First-principles data

[PBEsol+SOC] trigonal CaIr₂O₆ (P3̄1m) (remark: doubtful): total magnetic moment per formula unit = 0.02 μB
[DFT (r2SCAN)] tetragonal MnFeOsIr₂ (I4mm): total magnetic moment per formula unit = 0.00 μB
[DFT-LDA] VO2 (I4/mmm) (remark: other calculations of this phase find no net moment): total magnetic moment per formula unit = 0.73 μB
[WC] tetragonal CrFe₃ (P4/mmm) (remark: another spin order may be lower): total magnetic moment per formula unit = 5.72 μB
[DFT (PBE)] TbPdSb (P63mc) (remark: 4f moments left out): total magnetic moment per formula unit = 0.00 μB
[DFT (r2SCAN)] orthorhombic Li₂Cu₃Al (Pmmm): total magnetic moment per formula unit = 0.00 μB
[DFT (r2SCAN)] monoclinic Na₃Ti₂TcO₉ (P2₁/c): total magnetic moment per formula unit = 0.00 μB
[DFT (r2SCAN)] Cs2NiF5 (P4/mmm): total magnetic moment per formula unit = 0.00 μB
[r²SCAN+rVV10] FeSc2RuTe6 (F222): total magnetic moment per formula unit = 0.00 μB
[r²SCAN+rVV10] monoclinic MgGaAt₅ (C2/m): total magnetic moment per formula unit = 0.00 μB
[r²SCAN+rVV10] tetragonal In₅AsP₄ (I4̄): total magnetic moment per formula unit = 0.00 μB
[hybrid DFT (HSE06)] monoclinic Dy₂MoO₆ (C2/c) (remark: 4f moments left out): total magnetic moment per formula unit = 0.00 μB
[r²SCAN+U+rVV10] V(AsO4)F (C2/c): total magnetic moment per formula unit = 1.00 μB
[optB86b-vdW] 1T-ZrS₂ (P3̄m1): total magnetic moment per formula unit = 0.00 μB
[DFT (r2SCAN)] tetragonal CaSbF₇ (P4₂/m): total magnetic moment per formula unit = 0.00 μB
[r²SCAN+rVV10] hexagonal LaZn₃P₃ (P6₃/mmc): total magnetic moment per formula unit = 0.00 μB